At the MACE-MPA-0 (machine-learned potential) level, SnSiO4 in F-43m, no. 216 shows a unit cell volume of 550.3 Å³, a number of formula units Z of 4 and a volume per atom of 22.93 Å³.
According to PBEsol, VMnInF6 in P-31c, no. 163 has a unit cell volume (18 atoms) of 294.1 Å³ and a volume per atom of 16.34 Å³.
According to SevenNet-l3i5 (machine-learned potential), Sn2Ag2LaSr in P-3m1, no. 164 has a volume of the unit cell of 169.4 Å³ and a number of formula units Z of 1.
According to MACE-MPA-0 (machine-learned potential), TiSc3N4 in Cmmm, no. 65 has a volume of the conventional unit cell (Z = 2) of 174.7 Å³.
According to PET-OMAD-S+D3(BJ) (machine-learned potential), In3SbPAs in P3m1, no. 156 has a conventional cell volume (Z = 1) of 169.8 Å³.
At the PBEsol level, Ni6Pt5V in Immm, no. 71 shows a volume of the conventional unit cell (Z = 2) of 301.0 Å³.
According to r2SCAN+U, AlMoO4 in P-1 has a unit cell volume (Z = 2) of 119.2 Å³.
At the PBE level, GaAuGeTeSe3 in P1, no. 1 shows a volume of the unit cell (Z = 1) of 192.6 Å³.
At the PBEsol level, ZnCu2Ni in P4/mmm, no. 123 shows a unit cell volume (Z = 1) of 45.74 Å³ and a volume per atom of 11.43 Å³.
At the r2SCAN+rVV10 level, ZrAuBa2Te5 in Cmc21, no. 36 shows a unit cell volume (Z = 4) of 1189 Å³.
According to PBEsol, SnGeSi4 in P-3m1, no. 164 has a unit-cell volume (12 atoms) of 270.9 Å³.
According to AM05, Ru3Ta in P63/mmc, no. 194 has a conventional cell volume of 113.7 Å³ and a number of atoms in the cell of 8.
At the PBEsol level, MoTiHf2N2 in Amm2, no. 38 shows a cell volume V of 161.5 Å³ and a number of atoms in the cell of 12.
According to r2SCAN, In8RuNi15Mg8 in F-43m, no. 216 has a cell volume of 1844 Å³, a number of atoms in the cell of 128 and a volume per atom of 14.41 Å³.
According to MACE-MPA-0 (machine-learned potential), AlIn2Sc2N5 in R3m, no. 160 has a unit cell volume (hexagonal axes) of 344.3 Å³, a number of formula units Z of 3 and a volume per atom of 11.48 Å³.
According to PET-OMAD-S+D3(BJ) (machine-learned potential), C4H6O2Te2 in P-1, no. 2 has a unit cell volume (28 atoms) of 335.5 Å³.
At the PBEsol level, PbZnPAs in R3m, no. 160 shows a volume of the unit cell (hexagonal axes, 12 atoms) of 296.2 Å³.
According to r2SCAN, In2MoSbO8 in Cmmm, no. 65 has a unit cell volume (Z = 2) of 293.1 Å³.
At the PBEsol level, BeMgCsBr5 in P1, no. 1 shows a conventional cell volume (Z = 1) of 260.9 Å³.
At the r2SCAN level, Be2Fe5P in Fmmm, no. 69 shows a unit cell volume (64 atoms) of 667.5 Å³.
According to r2SCAN, Cu2LiSbSe4 in I-42m, no. 121 has a volume of the conventional unit cell (Z = 2) of 376.0 Å³.
According to r2SCAN+U, PdCuO2 in I4122, no. 98 has a cell volume (Z = 4) of 185.9 Å³.
According to SOGGA, In2Ag2Cu4Ni in C2/m, no. 12 has a volume of the unit cell of 256.7 Å³, a number of atoms in the cell of 18 and a volume per atom of 14.26 Å³.
At the PBE level, Bi4FeNb10Sb in I422, no. 97 shows a unit-cell volume of 632.0 Å³ and a number of formula units Z of 2.